Calculated properties

When Al1 As1 In1 Sb1 [P3m1] is calculated with PBEsol, the cell volume V (4 atoms) is 114.0 Å³. We ran r2SCAN+rVV10 on Gd2 I4 S2 Sn1 [C2/m] and found that its unit cell volume is 614.0 Å³ and its number of atoms in the cell is 18. We ran r²SCAN on Mo1 Rb1 S2 [P2_1/m] and found that its volume of the conventional unit cell is 175.6 Å³, its number of formula units Z is 2 and its volume per atom is 21.95 Å³. We ran LDA on Heusler TiPd2Sn [Fm-3m] and found that its unit-cell volume (16 atoms) is 252.6 Å³ and its volume per atom is 15.79 Å³. We ran MACE-MPA-0 (machine-learned potential) on Br5 Cs2 I1 Mo1 [I4mm] and found that its unit-cell volume (18 atoms) is 704.2 Å³ and its volume per atom is 39.12 Å³. We ran r2SCAN+rVV10 on Bi1 Ga2 Se4 [P4/nnc] and found that its unit cell volume is 754.0 Å³ and its number of atoms in the cell is 28. When As1 La1 O1 Pt1 [P4/nmm] is calculated with MACE-MPA-0 (machine-learned potential), the cell volume V (Z = 2) is 145.5 Å³. When Al1 Pd1 Zr2 [P4/mmm] is calculated with MACE-MPA-0 (machine-learned potential), the volume of the unit cell (4 atoms) is 75.91 Å³. We ran r²SCAN on Ge1 N2 Zn1 [R3m] and found that its unit cell volume (hexagonal axes) is 138.9 Å³ and its number of formula units Z is 3. We ran revPBE+D3 on Pb3Bi(PO4)3 [Cc] (remark: it relaxed far from the starting structure) and found that its volume of the conventional unit cell is 1132 Å³ and its number of formula units Z is 4. We ran r²SCAN on CsPbInBr6 [P312] and found that its volume of the unit cell (Z = 1) is 386.0 Å³. When FeB-type HfSi is calculated with r2SCAN0, the cell volume is 134.6 Å³ and the number of formula units Z is 4. We ran r²SCAN on Mo1 N2 W1 [Pmm2] and found that its cell volume is 40.79 Å³ and its number of formula units Z is 1. When Cu1 P4 Pd3 Sr2 [P-4m2] is calculated with r²SCAN, the unit cell volume is 179.2 Å³ and the number of formula units Z is 1. We ran r²SCAN on Ag1 Na1 Sc2 Se3 Te1 [Pmmm] and found that its volume of the unit cell (Z = 1) is 181.9 Å³. We ran MACE-MPA-0+D3(BJ) (machine-learned potential) on Al1 Ga2 O12 Tl3 Zn3 [Cm] and found that its conventional cell volume is 520.5 Å³ and its number of formula units Z is 2.